Computed values

We ran Boltzmann equation in r2SCAN+rVV10 on Bi2SbTe3 (space group P-3m1) (remark: without scattering by electrons; metallic, and in good metals electrons carry most of the heat; the lattice part leaves out scattering by electrons, so may be too high) and found that its max-to-min anisotropy ratio of the phonon thermal conductivity at 300 K from r²SCAN BTE calculations is 4.74, its lowest directional κL at 300 K (r2SCAN+vdW) is 0.458 W/(m K) and its isotropic average of the lattice thermal conductivity tensor at 300 K (Boltzmann transport, r2SCAN meta-GGA) is 1.60 W/(m K).